Q: What does DFT-PBE give for hexagonal Nd3CoNi2Ga3 (P-62m)?
A: The formation enthalpy is -0.5 eV/atom.

Task: estimate the DFT-r2SCAN result for MgPt2WO8 (C2/m) (no spin).
Answer: crystal density 8.88 g/cm^3 and cohesive energy per atom 5.04 eV/atom

Q: What does DFT-PBEsol give for Ra2CaMoO6 (Fm-3m)?
A: The magnetization M is 0.0 μB per atom.

Task: estimate the MACE-MPA-0 (machine-learned potential) result for trigonal ZrSiC2 (P3m1).
Answer: formation enthalpy 0.0 eV/atom

Task: estimate the DFT-r2SCAN result for orthorhombic Ni2InSn3 (Fmm2).
Answer: magnetization M 0.0 μB per atom

Task: estimate the DFT-r2SCAN result for tetragonal NbCoCuAl4 (P4/mmm).
Answer: formation enthalpy -0.4 eV/atom

Q: What does DFT-PBEsol give for hexagonal Li7Zn (P-6m2)?
A: The bulk modulus K is 19 GPa.

Task: estimate the DFT-PBEsol result for cubic Nb7Au (Im-3m).
Answer: N(E) within ~0.4 eV of E_F 0.897 states/eV per atom, Voigt–Reuss–Hill shear modulus 73.36 GPa, VRH Young's modulus 195.5 GPa, elastic stiffness coefficient c11 290.6 GPa, elastic stiffness coefficient c12 147.0 GPa and elastic stiffness coefficient c44 74.39 GPa

Task: estimate the r2SCANh result for MnTcO3 (R-3).
Answer: maximum atomic magnetic moment μ_max 4.05 μB, saturation magnetization 0.42 T and energetic preference for ferromagnetism over the lowest-lying alternative ordering -154 meV per magnetic atom

Task: estimate the r2SCAN+U result for La2NiMnO6 (C2/m).
Answer: formation enthalpy -2.8 eV/atom

Task: estimate the DFT-r2SCAN result for LaGa6 (Pm-3m).
Answer: average volume per atom 28 Å³ per atom

Task: estimate the DFT-r2SCAN result for monoclinic Li2HfBr6 (C2/m).
Answer: electronic dielectric permittivity ε_el (r2SCAN meta-GGA) 3.66

Q: What does DFT-PBEsol give for half-Heusler ScNiSb (F-43m) (biaxial ε_∥ = +1%, (111) plane) (remark: doubtful: the gap is so narrow that the bands may be inverted)?
A: The CBM effective mass is 0.82 m₀.

Task: estimate the SCAN result for w-BN (P63mc).
Answer: CBM effective mass 0.41 m₀

Q: What does DFT-HSE06 give for monoclinic TaO(PO4) (Cc)?
A: The formation enthalpy is -2.7 eV/atom.

In experiments on GeO2 (rutile, P42/mnm), the band gap is 4.68 eV.
Task: estimate the AM05 result for GeO2 (P6322).
Answer: computed band-gap energy 2.9 eV